Computed values

rhombohedral KDyS<sub>2</sub>(10-11) covered by tetragonal CuAlS<sub>2</sub>(110) by r²SCAN+rVV10 -> ideal work of separation 0.55 J/m², minimum interfacial distance 2.27 Å, dipole potential step across the interface 1.96 eV
Mo(110) on Si-ended V3Si(111) (A15 structure) by r²SCAN+rVV10 -> ideal work of separation 4.41 J/m², metal–substrate work of adhesion W<sub>a</sub> (not exceeding 2σ_metal) 4.41 J/m², wetting angle θ 72 deg, interlayer distance at the interface 1.76 Å
W(110) on Nb2C(0001) (anti-CdI2 structure) by r²SCAN+rVV10 -> ideal work of separation 5.67 J/m², metal–substrate work of adhesion W<sub>a</sub> (not exceeding 2σ_metal) 5.67 J/m², wetting angle θ 63 deg, interlayer distance at the interface 2.41 Å
TiN(001) on ZrC(001) (rock salt structure) by r²SCAN+rVV10 -> ideal work of separation 1.41 J/m², metal–substrate work of adhesion W<sub>a</sub> (not exceeding 2σ_metal) 1.41 J/m², wetting angle θ 102 deg, interlayer distance at the interface 2.50 Å